{"compound": "AlAuHg2Se4", "space_group": "I-42m, no. 121", "method": "r2SCANh", "cell volume V (16 atoms) [Å³]": 425.8}
{"compound": "ErSi", "space_group": "Cmcm, no. 63", "method": "revPBE", "cell volume V (Z = 4) [Å³]": 170.9}
{"compound": "Ti2HfPb3O9", "space_group": "Cmmm, no. 65", "method": "DFT-PBEsol", "cell volume V [Å³]": 379.9, "number of atoms in the cell": 30}
{"compound": "Hf3ZrC2", "space_group": "R-3m", "method": "DFT (r2SCAN)", "cell volume V (hexagonal axes) [Å³]": 596.5, "number of formula units Z": 6}
{"compound": "Sc4SeSTe4", "space_group": "Pm, no. 6", "method": "rev-vdW-DF2", "cell volume V [Å³]": 276.1, "number of atoms in the cell": 10}
{"compound": "Os2ScGe2", "space_group": "I4/mmm, no. 139", "method": "DFT (r2SCAN)", "cell volume V (10 atoms) [Å³]": 169.8}
{"compound": "blue gold (In2Au)", "method": "PET-OMAD-S (machine-learned potential)", "cell volume V [Å³]": 279.6, "number of formula units Z": 4}
{"compound": "Sc2NO", "space_group": "C2/c, no. 15", "method": "DFT (r2SCAN)", "cell volume V (32 atoms) [Å³]": 357.1, "volume per atom [Å³]": 11.16}
{"compound": "AlGaIn2P4", "space_group": "P3m1, no. 156", "method": "PET-OMat-S (machine-learned potential)", "cell volume V [Å³]": 188.7, "number of atoms in the cell": 8, "volume per atom [Å³]": 23.59}
{"compound": "cubic NiAs2", "method": "PET-OMat-S (machine-learned potential)", "cell volume V [Å³]": 194.0, "number of formula units Z": 4}
{"compound": "Ni2LaSi", "space_group": "Pmmn, no. 59", "method": "DFT (r2SCAN)", "cell volume V [Å³]": 139.7, "number of atoms in the cell": 8}
{"compound": "Rb2AgInI4", "space_group": "P2/m", "method": "DFT-PBEsol", "cell volume V [Å³]": 322.7, "number of formula units Z": 1}
{"compound": "KLiIn", "space_group": "I-42m", "method": "DFT (r2SCAN)", "cell volume V [Å³]": 743.8, "number of formula units Z": 8, "volume per atom [Å³]": 30.99}
{"compound": "Al2CO", "space_group": "P6_3mc, no. 186", "method": "r2SCAN+rVV10", "cell volume V [Å³]": 78.72, "number of formula units Z": 2}
{"compound": "ZnO", "space_group": "R3m, no. 160", "method": "hybrid DFT (HSE06)", "cell volume V (hexagonal axes) [Å³]": 214.9, "number of formula units Z": 9, "volume per atom [Å³]": 11.94}
{"compound": "Al2O3", "space_group": "R3m, no. 160", "method": "PET-OMAD-S (machine-learned potential)", "cell volume V (hexagonal axes) [Å³]": 136.9, "number of formula units Z": 3, "volume per atom [Å³]": 9.125}
{"compound": "rock-salt ScN", "space_group": "Fm-3m", "method": "PET-MAD-S 1.6 (machine-learned potential)", "cell volume V (8 atoms) [Å³]": 89.81}
{"compound": "Mo2Sr2O5", "space_group": "I4/mmm, no. 139", "method": "DFT (r2SCAN)", "cell volume V (72 atoms) [Å³]": 978.5}
{"compound": "CuHS", "space_group": "P4/nmm, no. 129", "method": "r2SCAN+D4", "cell volume V [Å³]": 80.22, "number of formula units Z": 2, "volume per atom [Å³]": 13.37}
{"compound": "Ag2YCl5", "space_group": "C2/c, no. 15", "method": "r2SCAN+rVV10", "cell volume V (32 atoms) [Å³]": 800.6}
{"compound": "K3SbTe3", "space_group": "P2_13, no. 198", "method": "r2SCAN+rVV10", "cell volume V [Å³]": 1094, "number of atoms in the cell": 28}
{"compound": "inverse perovskite SnSr3O", "method": "WC", "cell volume V [Å³]": 131.8, "number of atoms in the cell": 5}
{"compound": "SnCdP2 chalcopyrite", "method": "OFR2", "cell volume V (Z = 4) [Å³]": 402.9}
{"compound": "TbNdCa3Te2Se3", "space_group": "R3m, no. 160", "method": "r2SCAN+rVV10", "cell volume V (hexagonal axes) [Å³]": 828.6, "number of formula units Z": 3, "volume per atom [Å³]": 27.62}